DFT results

- Ti1 V2 [P63/mmc]: r2SCAN meta-GGA plasma frequency 2.59 eV, rms Fermi velocity 1.67 ×10⁵ m/s, resistivity times mean free path 13.4 ×10⁻¹⁶ Ω m², lowest plasma frequency 2.11 eV, highest plasma frequency 2.80 eV, resistivity times mean free path along best axis 11.4 ×10⁻¹⁶ Ω m²
- Ce5 Sb3 [P63/mcm]: r2SCAN+rVV10 plasma frequency 1.74 eV, rms Fermi velocity 2.63 ×10⁵ m/s, resistivity times mean free path 47.6 ×10⁻¹⁶ Ω m², lowest plasma frequency 1.39 eV, highest plasma frequency 2.29 eV, resistivity times mean free path along best axis 31.1 ×10⁻¹⁶ Ω m²
- Al1 Ge1 Mg2 [P21/m]: r2SCAN meta-GGA plasma frequency 4.64 eV, rms Fermi velocity 8.72 ×10⁵ m/s, resistivity times mean free path 21.4 ×10⁻¹⁶ Ω m², lowest plasma frequency 3.44 eV, highest plasma frequency 5.43 eV, resistivity times mean free path along best axis 16.3 ×10⁻¹⁶ Ω m²
- C3 Ga3 Hf4 Nb2 [C2/c]: r2SCAN meta-GGA plasma frequency 2.67 eV, rms Fermi velocity 3.53 ×10⁵ m/s, resistivity times mean free path 27.8 ×10⁻¹⁶ Ω m², lowest plasma frequency 2.19 eV, highest plasma frequency 2.92 eV, resistivity times mean free path along best axis 25.1 ×10⁻¹⁶ Ω m²
- Au4 Ca2 Ga3 Sn1 [P-4m2]: r2SCAN meta-GGA plasma frequency 5.45 eV, rms Fermi velocity 8.04 ×10⁵ m/s, resistivity times mean free path 13.9 ×10⁻¹⁶ Ω m², lowest plasma frequency 3.90 eV, highest plasma frequency 6.07 eV, resistivity times mean free path along best axis 10.7 ×10⁻¹⁶ Ω m²
- Ba1 In2 Ir1 [Cmcm]: r2SCAN meta-GGA plasma frequency 3.59 eV, rms Fermi velocity 5.33 ×10⁵ m/s, resistivity times mean free path 21.7 ×10⁻¹⁶ Ω m², lowest plasma frequency 2.55 eV, highest plasma frequency 4.19 eV, resistivity times mean free path along best axis 16.8 ×10⁻¹⁶ Ω m²
- Ag2 Al1 Cr2 S6 [C2/m]: r2SCAN meta-GGA plasma frequency 0.25 eV, rms Fermi velocity 1.03 ×10⁵ m/s, resistivity times mean free path 938 ×10⁻¹⁶ Ω m², lowest plasma frequency 0.12 eV, highest plasma frequency 0.35 eV, resistivity times mean free path along best axis 525 ×10⁻¹⁶ Ω m²
- Pt1 Rh2 Sc1 [P4/mmm]: r2SCAN meta-GGA plasma frequency 6.08 eV, rms Fermi velocity 5.23 ×10⁵ m/s, resistivity times mean free path 7.46 ×10⁻¹⁶ Ω m², lowest plasma frequency 5.99 eV, highest plasma frequency 6.25 eV, resistivity times mean free path along best axis 7.39 ×10⁻¹⁶ Ω m²
- Al2 Co2 Fe1 Ir1 Mn2 [P-4m2]: r2SCAN meta-GGA plasma frequency 2.52 eV, rms Fermi velocity 2.60 ×10⁵ m/s, resistivity times mean free path 21.8 ×10⁻¹⁶ Ω m², lowest plasma frequency 2.47 eV, highest plasma frequency 2.61 eV, resistivity times mean free path along best axis 21.3 ×10⁻¹⁶ Ω m²
- Ba3Si2N4 [Imma]: r2SCAN meta-GGA plasma frequency 1.97 eV, rms Fermi velocity 3.27 ×10⁵ m/s, resistivity times mean free path 45.8 ×10⁻¹⁶ Ω m², lowest plasma frequency 0.70 eV, highest plasma frequency 2.41 eV, resistivity times mean free path along best axis 30.1 ×10⁻¹⁶ Ω m²
- K2 Pa1 Se4 Y1 [P2/m]: r2SCAN+rVV10 plasma frequency 0.69 eV, rms Fermi velocity 1.14 ×10⁵ m/s, resistivity times mean free path 162 ×10⁻¹⁶ Ω m², lowest plasma frequency 0.59 eV, highest plasma frequency 0.76 eV, resistivity times mean free path along best axis 128 ×10⁻¹⁶ Ω m²
- Mo4 Rh1 Ta5 [P4/mmm]: r2SCAN meta-GGA plasma frequency 4.88 eV, rms Fermi velocity 5.32 ×10⁵ m/s, resistivity times mean free path 12.1 ×10⁻¹⁶ Ω m², lowest plasma frequency 3.99 eV, highest plasma frequency 5.27 eV, resistivity times mean free path along best axis 10.3 ×10⁻¹⁶ Ω m²
- Mn1 Pd15 Zn4 [P4/mmm]: r2SCAN meta-GGA plasma frequency 4.86 eV, rms Fermi velocity 3.63 ×10⁵ m/s, resistivity times mean free path 9.30 ×10⁻¹⁶ Ω m², lowest plasma frequency 4.53 eV, highest plasma frequency 5.02 eV, resistivity times mean free path along best axis 8.87 ×10⁻¹⁶ Ω m²
- Ir2 Sn2 Sr1 [I4/mmm]: r2SCAN meta-GGA plasma frequency 4.86 eV, rms Fermi velocity 5.77 ×10⁵ m/s, resistivity times mean free path 13.0 ×10⁻¹⁶ Ω m², lowest plasma frequency 4.66 eV, highest plasma frequency 5.25 eV, resistivity times mean free path along best axis 12.0 ×10⁻¹⁶ Ω m²
- TiTa2VC4 [P2/m]: r2SCAN meta-GGA plasma frequency 3.74 eV, rms Fermi velocity 4.29 ×10⁵ m/s, resistivity times mean free path 16.4 ×10⁻¹⁶ Ω m², lowest plasma frequency 3.30 eV, highest plasma frequency 4.16 eV, resistivity times mean free path along best axis 13.2 ×10⁻¹⁶ Ω m²
- Bi2 Sn1 Ti8 [C2/m]: r2SCAN meta-GGA plasma frequency 1.31 eV, rms Fermi velocity 1.52 ×10⁵ m/s, resistivity times mean free path 47.6 ×10⁻¹⁶ Ω m², lowest plasma frequency 0.71 eV, highest plasma frequency 1.60 eV, resistivity times mean free path along best axis 34.3 ×10⁻¹⁶ Ω m²
- Y3Rh3Si2 [Pnma]: r2SCAN meta-GGA plasma frequency 1.72 eV, rms Fermi velocity 2.07 ×10⁵ m/s, resistivity times mean free path 37.0 ×10⁻¹⁶ Ω m², lowest plasma frequency 1.35 eV, highest plasma frequency 2.09 eV, resistivity times mean free path along best axis 26.9 ×10⁻¹⁶ Ω m²